Calculated properties

The (010) surface of GaAlSe₃ (Cc) (AlSe₂ termination above Ga₂Se₂, from the bulk band edges) was studied in HSE, where its surface ionization energy equals 6.0 eV. The (110) surface of Ca₂ZnGe₂O₇ (P4̄2₁m) (Ca termination above 2 O, from the bulk band edges) was studied in HSE, where its surface ionization energy equals 7.6 eV. Within r²SCAN, the (100) surface of Cu₄(SO₄)Te (P2₁3) is found to have a surface ionization energy of 5.7 eV. The (110) surface of Ba₃Ga₁₀GeO₂₀ (C2/m) (O termination above Ga and O, from the bulk band edges) was studied in HSE, where its surface ionization energy equals 7.9 eV. The (110) surface of Y₂Ge₂O₇ (C2/m) was studied in r2SCAN+rVV10, where its surface ionization energy equals 6.8 eV. Within HSE, the (102) surface of MgHg₂CdSe₄ (I4̄2m) (MgHg₂CdSe₄ termination above MgHg₂CdSe₄, from the bulk band edges) is found to have a surface ionization energy of 6.2 eV. Within r²SCAN, the (001) surface of CaHfSi₂O₇ (C2) (half a layer of O termination above Si, from the bulk band edges) is found to have a surface ionization energy of 10.6 eV. Within HSE, the (101̄1) surface of double perovskite La₂MgGeO₆ (half a layer of Mg termination above O, from the bulk band edges) is found to have a surface ionization energy of 4.8 eV. Within HSE, the (111) surface of Ni3GeS4 (C2) (ending in 2 Ni over Ge, from the bulk band edges) is found to have a surface ionization energy of 5.5 eV. The (011̄) surface of Sn₂H₃CPO₃Cl₂ (P1̄) (H (out of SnH) termination above HC (out of HCOCl), Sn, H, O, half a layer of P₂O₂, OCl (out of HCOCl), Cl, Sn (out of SnH) and SnH, from the bulk band edges) was studied in HSE, where its surface ionization energy equals 5.9 eV. The (110) surface of Ba₂CaWO₆ (Fm3̄m) was studied in r²SCAN, where its surface ionization energy equals 5.3 eV. Within HSE, the (011̄1) surface of Mg₃Nb₆O₁₁ (P3̄m1) (Mg termination above Nb, from the bulk band edges) is found to have a surface ionization energy of 2.8 eV. The (101) surface of HfTi₂Ni₄Sb₄ (I4̄2m) (half a layer of Sb termination above Ni, from the bulk band edges) was studied in HSE, where its surface ionization energy equals 4.8 eV. Within r²SCAN, the (0001) surface of C40 CrSi₂ (P6₂22) (CrSi₂ termination above CrSi₂, from the bulk band edges) is found to have a surface ionization energy of 4.1 eV. The (021) surface of ScAl7N8 (Cm) (ending in ScAl3N4 over N, from the bulk band edges) was studied in r²SCAN, where its surface ionization energy equals 5.3 eV. Within r²SCAN, the (112̄0) surface of CsAuF₆ (R3̄) (F termination above F and F, from the bulk band edges) is found to have a surface ionization energy of 9.3 eV. Within HSE, a film with its surfaces parallel to the (112̄0) planes of LiCrSe₂ (thickness ≈ 7 Å, indexed as {110} in the underlying cubic cell, Na substituted for the outermost Li) is found to have an ionization energy of 4.6 eV. A film with its surfaces parallel to the (010) planes of SrSn₂Se₃ (approximately 11 Å thick, indexed in the unit cell of the ordered structure) was studied in HSE12, where its ionization energy equals 4.7 eV. Within r²SCAN, the (110) surface of MgGa₂V₃O₈ (C2/m) (Ga termination above 4 O, from the bulk band edges) is found to have a surface ionization energy of 4.7 eV. Within r²SCAN, the (101̄) surface of Fe₃Al₂Si₃ (P1̄) (FeAl termination above Si, from the bulk band edges) is found to have a surface ionization energy of 4.3 eV. Within r²SCAN, the (112̄0) surface of rhombohedral double perovskite Ba₂BiTaO₆ is found to have a surface ionization energy of 5.6 eV. The (110) surface of ScAlTeO₆ (P4₂nm) was studied in r²SCAN, where its surface ionization energy equals 7.3 eV. The (110) surface of melilite-type Sr₂CoGe₂O₇ (Sr termination above 2 O, from the bulk band edges) was studied in HSE, where its surface ionization energy equals 5.0 eV. The (30-1) surface of PrHo3S6 (P21/m) (ending in S over 2 S, from the bulk band edges) was studied in r²SCAN (remark: 4f levels left out), where its surface ionization energy equals 6.3 eV.